Computed values

At the r²SCAN level, La2Au2Ge3 (No. 63) shows a real part of the relative permittivity at 633 nm of 1.7 and an ε_2 at 633 nm of 25.